VZn3 [P63/mmc] | r2SCAN | cell volume V (8 atoms) 112.6 Å³
rhombohedral BaSrZr2O6 [R3] | rigid-ion Morse (force field) | unit cell volume (hexagonal axes) 483.4 Å³ | number of atoms in the cell 30
ZrMoN2 [P-6m2] | LDA | unit cell volume (Z = 1) 42.07 Å³
trigonal BiCu2TeBr3 [P3m1] | HSEsol | volume of the conventional unit cell 193.9 Å³ | number of atoms in the cell 7 | volume per atom 27.70 Å³
hexagonal Re3Se2Te4 [P-6m2] | rVV10 | volume of the unit cell 232.4 Å³ | number of atoms in the cell 9
monoclinic ZrNb4 [C2/m] | PET-OMat-S (machine-learned potential) | unit cell volume (10 atoms) 191.0 Å³
rhombohedral PbZnTe2 [R-3m] | PBEsol | cell volume V (hexagonal axes, 12 atoms) 331.5 Å³
B3 strontium telluride | HSE06 | unit-cell volume (8 atoms) 413.2 Å³ | volume per atom 51.65 Å³
trigonal Mg2Rh [P-3m1] | MS1 | unit-cell volume 98.39 Å³ | number of formula units Z 2
In4P2BiSb [Pmm2] | PBEsol | unit cell volume (Z = 1) 243.5 Å³
trigonal PbSn3O8 [P3221] | HSE06 | unit cell volume (36 atoms) 661.7 Å³
orthorhombic Y2PtSi [Amm2] | r2SCAN+SOC | unit-cell volume (Z = 2) 178.5 Å³
monoclinic Co3Al4 [C2/m] | MACE-MPA-0 (machine-learned potential) | unit cell volume 180.9 Å³ | number of formula units Z 2
wurtzite boron phosphide [P63mc] | GFN1-xTB (tight binding) | unit cell volume (4 atoms) 47.93 Å³ | volume per atom 11.98 Å³
hexagonal barium disilicide [P6/mmm] | PBE+D3(BJ) | unit-cell volume (Z = 1) 72.32 Å³
AgCNS [R3m] | PBEsol | volume of the conventional unit cell (hexagonal axes) 260.2 Å³ | number of formula units Z 3